* Ag3SiTe4 (I-42m, no. 121): r2SCAN+rVV10 intraband plasma frequency 2.49 eV, square root of the mean-square Fermi velocity 3.02 ×10⁵ m/s, ρ0λ product 26.4 ×10⁻¹⁶ Ω m², plasma frequency along the direction where it is lowest 2.42 eV, ωp,max 2.53 eV, figure of merit ρλ along the optimal transport axis 24.2 ×10⁻¹⁶ Ω m²
* CrPS3Te, two-dimensional crystal: HSE06 CBM depth below vacuum 4.69 eV